r2SCAN+rVV10 run on orthorhombic barium palladium sulfide BaPdS2 [Cmcm] finished: unit cell volume (16 atoms) = 405.0 Å³
PBE+D3 run on chalcopyrite copper indium ditelluride finished: volume of the conventional unit cell (Z = 4) = 488.2 Å³
PBEsol run on ordered Hf0.5Zr0.5O2 [I41/a] finished: unit-cell volume (24 atoms) = 263.2 Å³, volume per atom = 10.97 Å³
PET-OMat-S (machine-learned potential) run on Cr3Al4Ga4 [Cm] finished: cell volume = 311.7 Å³, number of atoms in the cell = 22, volume per atom = 14.17 Å³
PET-OMat-S (machine-learned potential) run on Co6ZnGaGe4 [P6/mmm] finished: conventional cell volume (Z = 1) = 167.8 Å³
PBE run on beta-disilver telluride finished: cell volume (Z = 4) = 281.5 Å³
HSE06 run on orthorhombic Au5Tl intermetallic [Cmmm] finished: conventional cell volume = 224.1 Å³, number of atoms in the cell = 12
HSE06+D3 run on C2H6Cd [P21/c] finished: cell volume = 392.0 Å³, number of formula units Z = 4
PET-OMat-S (machine-learned potential) run on cubic Ta6RhNi intermetallic [Pm-3] finished: volume of the unit cell = 134.7 Å³, number of formula units Z = 1
PBE run on trigonal BaSi2 [P-3m1] finished: unit cell volume = 76.62 Å³, number of atoms in the cell = 3, volume per atom = 25.54 Å³
r2SCAN run on tetragonal sodium gallium germanide Na2Ga7Ge [P-4m2] finished: unit cell volume (Z = 1) = 199.7 Å³
PET-OMat-S (machine-learned potential) run on tetragonal Al3 As2 N1 [I-4m2] finished: conventional cell volume = 218.1 Å³, number of atoms in the cell = 12